First-principles data

When MgCr2P2O8 (P-1) is calculated with r2SCAN+U, the computed direct band gap is 1.93 eV. When GaMgSc2 (Fm-3m) is calculated with r²SCAN, the G-modulus is 41.6 GPa, the modulus of elasticity in tension is 104 GPa, the Poisson's ratio is 0.25, the mass density is 3.78 g cm⁻³, the bulk modulus is 68.7 GPa and the universal anisotropy index A^U is 3.5. We ran r2SCAN+rVV10 on C11H10O2 (P2_1) and found that its energy separation between the two highest valence bands is 0.00 eV. We ran r²SCAN on AgNi2Sc5 (I4/mcm) and found that its worst-axis resistivity scaling figure of merit ρ_0 × λ is 28.6 ×10⁻¹⁶ Ω m² and its transport spin polarisation is -2 %. When a-Ge19Te26Se55 (at.%) is calculated with r2SCAN with HSE06's shift (remark: a learned potential made the glass), the refractive index at 1550 nm is 2.897. We ran PBEsol on PdCo2Fe5 (R3m) and found that its N(E) within ~0.2 eV of E_F is 0.941 states/eV per atom, its spin polarisation of the electronic states near the Fermi level is -62.25 % and its highest spin magnetic moment among all atomic sites is 2.755 Bohr magnetons. We ran r2SCAN with HSE06's shift on a-As43Te32Se25 (at.%) (remark: a learned potential made the glass; this method failed a lab check: Tauc gap, between like materials) and found that its computed Tauc gap is 0.881 eV. We ran r²SCAN on La2MnSn (R3m) (remark: not the ground state; without LO-TO splitting) and found that its highest Γ-point phonon frequency is 194 cm-1. When Cu2Te2O5Cl2 (P-4) is calculated with r²SCAN, the bulk/shear modulus ratio is 1.55, the longitudinal speed of sound is 3.33 km s⁻¹, the shear wave velocity is 1.96 km s⁻¹, the average sound velocity is 2.17 km s⁻¹, the θ_D is 251 K and the minimum phonon thermal conductivity is 0.61 W/(m K). When the Zr2InN(0001)/MgB7(001) interface is calculated with r2SCAN+rVV10, the minimum distance across the interface d_min is 2.30 angstrom and the interfacial dipole shift is 0.65 eV. When Be7CdS5Se3 (P3m1) (+1% biaxial strain in the (0001) plane) is calculated with PBEsol, the lowest zone-center optical phonon frequency (negative if imaginary) is 38.25 cm-1, the average electronic part of the relative permittivity is 5.828, the orientationally averaged refractive index in the long-wavelength limit is 2.414 and the extraordinary minus ordinary refractive index is 0.046. When MgCuLiS2 (Pccm) is calculated with r²SCAN, the number of 3d electrons per copper atom in filled states is 9.7, the band center ε_3d − E_VBM of occupied Cu states is -1.45 eV, the number of 3p electrons per sulfur atom in filled states is 5.2 and the band center ε_3p − E_VBM of occupied S states is -2.60 eV. We ran r2SCAN with HSE06's shift on a-Ge29Si32Se39 (at.%) (remark: a learned potential made the glass; this method failed a lab check: Tauc gap, between like materials) and found that its computed Tauc gap is 1.120 eV. When Y2Te4SO14 (P-1) is calculated with r²SCAN, the effective hole mass along a direction 13° from the a axis is 4.5 m_e, the hole effective mass m_h* at 15° from [010] is 7.7 m_e and the hole effective mass at 13° from the normal to the ab plane is 12 m_e. When n-type carriers in LaBa2SbO6 (C2/m) is calculated with r2SCAN + spin-orbit coupling, the S (900 K, doping 1e+18 cm⁻³) is -662 uV/K, the S (900 K, doping 1e+19 cm⁻³) is -465 uV/K, the S (900 K, doping 1e+20 cm⁻³) is -279 uV/K and the S (900 K, doping 1e+21 cm⁻³) is -126 uV/K. When ZrSrRb2Se4 (P2/m) is calculated with r2SCAN+rVV10, the energy separation between the two highest valence bands is 0.20 eV.